Computed values

Cu3Ga [Fm-3m]; PBEsol+SOC; calculated band gap: 0.0 eV
Ca4RuIrRh2N4 [Fmmm, No. 69]; PBEsol; calculated band gap: 0.0 eV
HgZn2S2Te [P3m1]; QSGW; calculated band gap: 1.2 eV
RbIrIO6 [P312, No. 149]; HSE06; calculated band gap: 1.7 eV